* Ti4SiC2S (P-6m2, hexagonal): r2SCAN (remark: metallic, and in good metals electrons carry most of the heat) electronic part of the thermal conductivity at 300 K derived from the electrical resistivity via the W–F law 25 W m-1 K-1, ratio of bulk modulus to shear modulus 1.33, longitudinal elastic wave velocity (vl) 8.93 km s⁻¹, transverse sound velocity 5.47 km s⁻¹, mean sound speed 6.04 km s⁻¹, TD 771 K, minimum phonon thermal conductivity 2.0 W m-1 K-1
* cinnabar-type HgSe: r2SCAN+rVV10 net spin moment 0.00 μ_B/atom
* U2W2C3 (C2/m): r2SCAN theoretical density 14.5 g cm⁻³
* HfPtS2 (R-3m, rhombohedral): PET-OMat-S (machine-learned potential) enthalpy of formation -0.86 eV per atom
* ZnAt2 (P42/nmc, tetragonal): r2SCAN shifted to the HSE06 gap with spin–orbit coupling index of refraction at 589 nm for light polarized perpendicular to the c-axis 2.66, refractive index at 589 nm for light polarized along c 2.67
* FrSrAs (P4/nmm, tetragonal): r2SCAN+rVV10 effective mass of holes in the a–b plane 2.1 m₀, hole effective mass along [001] 0.49 m₀
* AcOH (R-3m, rhombohedral), N_O defect, 1 out of 8: HISS (remark: doubtful) calculated largest eigenvalue gap in the neighborhood of the Fermi level 2.432 eV
* Rh7In (Fm-3m, cubic): r2SCAN enthalpy of formation -0.10 eV per atom
* Ti2CN (P4/mmm, tetragonal): r2SCAN reflectance at 450 nm 36 %, reflectance at 550 nm 31 %, reflectance at 633 nm 31 %, reflectance at 650 nm 32 %
* La4InGaN2 (P-6m2, hexagonal), in the unit cell of Sc4InGaN2: PBEsol bulk elastic modulus 201 GPa
* Sr4Rh2HfO9 (P321, trigonal): r2SCAN average Sr Bader charge 1.62 e, average Rh Bader charge 1.21 e, average Hf Bader charge 2.52 e, average O Bader charge -1.27 e
* B1 CsCl: r2SCAN+rVV10 bulk elastic modulus 16 GPa [observed: CsCl (CsCl structure, Pm-3m): bulk modulus 18.27 GPa (298 K, from single-crystal elastic constants)]
* Fr2RbLaF6 (Fm-3m, cubic): r2SCAN shifted to the HSE06 gap direct-transition absorption onset at α = 10 × 10⁴ cm⁻¹ 8.98 eV, 589 nm absorption coefficient due to k-conserving transitions 0.00 per μm, photovoltaic efficiency limit of a 0.5 μm film from direct optical transitions 0.0 %
* C14H24O2 (P21, monoclinic): r2SCAN+rVV10 distance to the convex hull 81 meV/atom, cohesive energy (E_coh) 4.48 eV per atom, theoretical density 1.27 g cm⁻³
* Ag4IBr3 (Pmn21, orthorhombic): r2SCAN+rVV10 enthalpy of formation -0.33 eV per atom
* ScIr3Ga2 (Cmmm, orthorhombic), (151) facet: r2SCAN work function φ 4.60 eV
* Sc6Se5S (C2/m): HSE06 calculated bandgap 0.00 eV
* RbC6O2Br4 (P212121, orthorhombic): r2SCAN shear modulus 4.0 GPa, modulus of elasticity 10.6 GPa, Poisson's ratio (μ) 0.30, theoretical density 3.13 g cm⁻³, B 8.1 GPa, universal anisotropy 1.5
* CsNdMo2O8 (P-3m1, trigonal): HSE06 (remark: 4f levels left out) calculated bandgap 5.56 eV
* Ir2In2B (Immm, orthorhombic): HSE06 (remark: without LO-TO splitting) highest optical phonon frequency at Γ 620 cm^-1
* MgNbCu2 (Fm-3m, cubic): HISS electronic density of states near the Fermi level (within about 0.2 eV) 0.415 states/eV per atom, average band velocity magnitude at EF 5.640 10⁵ m/s, Voigt–Reuss–Hill shear modulus 62.00 GPa, Hill-averaged Young's modulus 160.4 GPa, elastic stiffness c11 179.6 GPa, elastic stiffness c12 105.0 GPa
* Mg2(OH)3Cl (Pnma, orthorhombic): r2SCAN nearest-neighbour O–H distance 0.96 Å, nearest-neighbour Mg–O distance 2.05 Å, nearest-neighbour H–Cl distance 2.29 Å
* Ag3HgGaTe4 (P-43m, cubic): r2SCAN+rVV10 calculated bandgap 0.00 eV
* PbCd3S4 (Pm, monoclinic), (001) plane strained biaxially by +2.25%: HSE06 me* 0.30 m₀